Task: estimate the PET-OMAD-S (machine-learned potential) result for Ba₂GaTe₄ (P2₁/m).
Answer: cell volume V (14 atoms) 495.3 Å³

Task: estimate the PET-MAD-S 1.6 (machine-learned potential) result for La (Im-3m).
Answer: cell volume V (2 atoms) 69.59 Å³